Ba2P2O7 [C2/m] was studied in PBEsol, where its optical extinction coefficient at a wavelength of 193 nm equals 0.190.